Computed values

| compound | symmetry | system | functional | remark | result |
|---|---|---|---|---|---|
| SrSi₇N₁₀ | No. 7 | antisite N on the Si sublattice, Wyckoff position 2a at (0.65, 0.38, 0.28), chemical potentials most favourable to the defect | r2SCAN with HSE06 band edges | further charges may be stable | E_form at the VBM (q = +1) 7.38 eV; E_form at the VBM (q = 0) 8.70 eV; E_form at the VBM (q = -1) 11.33 eV; E_form at the VBM (q = -2) 14.50 eV; E_form at the VBM (q = -3) 18.26 eV |
| Ca₂Ni₂Ir | No. 15 | - | r2SCAN meta-GGA | - | product of resistivity and electron mean free path along the least favourable axis 32.9 ×10⁻¹⁶ Ω m² |
| Ti₂TcO₆ | No. 162 | - | r2SCAN meta-GGA | - | bulk modulus B0 240 GPa |
| Ti₄Ni₃ | No. 148 | - | r2SCAN meta-GGA | - | formation enthalpy -0.3 eV atom⁻¹ |
| C₁₂H₁₀Cl₂N₂Zn | No. 2 | - | r2SCAN+rVV10 shifted to the HSE06 gap | - | real part of the refractive index at 589 nm with the electric field 30° off the a axis 1.64; n(589 nm) at 37° from the b axis 1.94; n at 589 nm along the indicatrix axis 48° from the crystallographic c axis 2.47 |
| monoclinic Cu₆Sn₅(110) on top of hexagonal YCu₅(10-10) | - | - | r2SCAN+rVV10 | - | ideal work of separation 2.54 J m-2; smallest cross-interface atomic separation 2.34 angstrom; work function of Cu₆Sn₅ minus that of YCu₅ 0.07 eV |
| Mg₂HgCdS₄ | No. 121 | - | r2SCAN meta-GGA | signs depend on the cell's orientation | EO coefficient r41 4.30 pm/V; EO coefficient r63 3.48 pm/V |
| POF | P21 | +1.2% uniaxial strain along [001] | r2SCAN+D3(BJ) | doubtful | harmonic average of the effective mass of holes over crystal directions 1.078 m0 |
| Ag₂Sn | No. 15 | - | DFT (PBEsol) | - | calculated density 9.705 g/cm^3; average distance from each atom to its closest neighbor 2.911 angstrom; a-axis length 8.879 angstrom; cell parameter along the b axis 5.078 angstrom; lattice parameter c 6.089 angstrom; β angle of the conventional unit cell 123.5 degrees |
| CoNi₄Cu | No. 123 | - | r2SCAN meta-GGA | - | Bader volume averaged over Co sites 10.4 Å^3; Bader volume averaged over Ni sites 10.7 Å^3; Bader volume averaged over Cu sites 10.7 Å^3 |
| YHf2Sn | Cmcm | - | r2SCAN meta-GGA | - | spontaneous magnetization 0.016 T; Fermi-level spin polarization 46 % |
| (001)-oriented MgY₂Se₃ surface | No. 139 | 8.6 Å thin film | r2SCAN meta-GGA | - | average distance from each atom to its closest neighbor 2.795 angstrom; slab thickness d between the centres of the outermost atoms 6.016 angstrom; smallest interatomic separation 2.759 angstrom |
| Ag₈Al | No. 139 | - | r2SCAN meta-GGA | - | lowest zone-center optical phonon frequency (negative if imaginary) 77.98 cm-1 |
| LaAu₂O₄ | No. 15 | 600 K | r2SCAN meta-GGA | - | κL,a 4.0 W/mK; LTC along the b-axis 4.1 W/mK; lattice part of the thermal conductivity along c 4.0 W/mK |
| tetragonal CaO₂(001)/trigonal Te(10-10) interface | - | - | r2SCAN+rVV10 with HSE06 band edges | - | hole barrier from CaO₂ into Te -1.04 eV; electron barrier from Te into CaO₂ 3.66 eV |
| Tm₄O₄(BO₃)Cl | No. 14 | antisite Cl on the O sublattice, site multiplicity 4, Wyckoff letter e, coordinates 0.18 0.12 0.28 | r2SCAN with HSE06 band edges | - | unpaired electron number in the q = +1 state 0.00; unpaired electron number in the q = 0 state 1; unpaired electron number in the q = -1 state 0.00 |
| TaCuGe2 | P4/nmm | - | r2SCAN+rVV10 | - | net magnetization 0.0 μB/atom |
| Sr₂AgGe₂Si | No. 69 | - | r2SCAN meta-GGA | - | ε2^inter(0.5 eV) 12; ε2^inter(0.75 eV) 18; ε2^inter(1 eV) 16; ε2^inter(1.25 eV) 11; ε2^inter(1.5 eV) 9.9; ε2^inter(2 eV) 16 |
| ScNbCo₂ | No. 123 | - | r2SCAN meta-GGA | - | atomic volume 15 Å³/atom |
| (001)-oriented La₄CoSnBi surface | No. 63 | terminated by half a layer of La, with La₂CoSnBi beneath | r2SCAN meta-GGA | - | direction-averaged surface stress (tensile positive) 0.7 N/m |
| Nb3S | Pm-3n | - | DFT (PBEsol) | - | formation enthalpy -0.3 eV atom⁻¹ |
| NiTiSb₂O₈ | No. 65 | - | PBEsol+DMFT | - | long-time d-shell moment in the paramagnet (maximum over sites) 1.857 μ_B; maximum short-time (τ = 0) d-shell moment 1.899 μ_B |
| SrWO₄ | No. 125 | electrons | HSE06 + spin-orbit coupling | - | Seebeck coefficient S at T = 300 K and doping concentration 1e+18 cm⁻³ -535 μV K⁻¹; Seebeck coefficient S at T = 300 K and doping concentration 1e+19 cm⁻³ -339 μV K⁻¹; Seebeck coefficient S at T = 300 K and doping concentration 1e+20 cm⁻³ -156 μV K⁻¹; Seebeck coefficient S at T = 300 K and doping concentration 1e+21 cm⁻³ -49 μV K⁻¹ |
| GaNbO2 | P21 | - | r2SCAN meta-GGA | the magnetic order is undecided | largest local moment 0.17 μ_B; spontaneous magnetization 0.02 T; absolute spin polarisation at the Fermi level 22 % |